With HSE06+D3, we obtain for BiTeF [P3m1] (+1.6% uniaxial strain parallel to [11-20]) a mean transverse strain of -0.581 %.
With r²SCAN, we obtain for Sc2ZnSnO6 [R3] (+1% uniaxial strain parallel to [0001]) a mean transverse strain of -0.237 %.
With HSE, we obtain for RbCuMnTe2 [I-4m2] (-2.4% uniaxial strain parallel to [001]) a mean transverse strain of 0.526 %.
Calculations on ScTaO4 [I-4m2] (-1.5% uniaxial strain parallel to [001]) with r²SCAN yield a mean transverse strain of 0.372 %.
With r²SCAN, we obtain for CdHg5Te6 [P3m1] (-1.6% uniaxial strain parallel to [0001]) a mean transverse strain of 0.489 %.